DFT results

SrS6 (C2/c, no. 15) by r2SCAN => ρ_calc 2.463 g/cc, average nearest-neighbour interatomic distance 2.172 Å, lattice parameter along the a axis 10.08 Å, b-axis length 8.811 Å, lattice parameter β (conventional cell) 111.5 degrees, Sr–neighbour distance averaged over the 8 closest atoms 3.184 Å
fluorite-type TiH2 by r2SCAN => ρ_calc 3.88 g/cc, cohesive energy 3.66 eV/atom, total density of states (TDOS) at EF 0.499 per eV per atom [measured: density 3.752 g/cm³ (fcc); TiH2 (phase not stated): cohesive energy 3.59 eV per atom]